Computed values

PBEsol+DMFT predicts that NbMoCuAl3 [P63mc] has a Sommerfeld coefficient γ of 4.656 mJ/(mol K²).

PBEsol+DMFT predicts that LaFe2Si [R3m, #160] has a Sommerfeld coefficient γ of 29.272 mJ/(mol K²).

PBEsol+DMFT gives Co4Ni3Ga [I4/mmm, #139] (-1% biaxial strain in the (001) plane) a Sommerfeld coefficient γ of 114.24 mJ/(mol K²).

PBEsol+DMFT predicts that Co6Ga4Sn3Ge [C2, #5] has a Sommerfeld coefficient γ of 42.01 mJ/(mol K²).

PBEsol+DMFT predicts that CuTi2Sb3 [P-4m2, #115] (+3.6% shear strain between [100] and [001]) has a Sommerfeld coefficient γ of 15.096 mJ/(mol K²).

PBEsol+DMFT predicts that MnAl6Si2 [P-62m, #189] has a Sommerfeld coefficient γ of 9.306 mJ/(mol K²).

PBEsol+DMFT predicts that Co4Rh [I4/m, #87] (at 8 GPa) has a Sommerfeld coefficient γ of 46.650 mJ/(mol K²).

PBEsol+DMFT gives VSn2PtSe8 [P3m1, #156] (+0.8% uniaxial strain along [0001]) a Sommerfeld coefficient γ of 60.68 mJ/(mol K²).